Simulation summary

NaNbB4 (sodium niobium boride) (No. 191) was studied in r2SCAN, where its formation energy relative to the convex hull equals 21 meV/atom, its E_coh equals 5.80 eV/atom, its N(EF) equals 0.06 per eV per atom, its unenhanced Sommerfeld coefficient γ equals 0.90 mJ/(mol K²) and its density ρ equals 4.27 g/cm3.
PdCuAl2 intermetallic (No. 123) was studied in r2SCAN, where its formation energy relative to the convex hull equals 17 meV/atom, its E_coh equals 4.37 eV/atom, its N(EF) equals 0.20 per eV per atom, its unenhanced Sommerfeld coefficient γ equals 1.84 mJ/(mol K²) and its density ρ equals 6.86 g/cm3.
Within r2SCAN+rVV10, Bi3Te4 (R-3m) is found to have a formation energy relative to the convex hull of 68 meV/atom, an E_coh of 2.71 eV/atom, a N(EF) of 0.47 per eV per atom, an unenhanced Sommerfeld coefficient γ of 7.77 mJ/(mol K²), a density ρ of 7.83 g/cm3 and a SOC-corrected formation energy of -0.165 eV/atom.
PuTa4S8 (C2/m) was studied in r2SCAN, where its formation energy relative to the convex hull equals 58 meV/atom, its E_coh equals 5.88 eV/atom, its N(EF) equals 0.21 per eV per atom, its unenhanced Sommerfeld coefficient γ equals 6.6 mJ/(mol K²), its density ρ equals 7.35 g/cm3 and its SOC-corrected formation energy equals -1.347 eV/atom.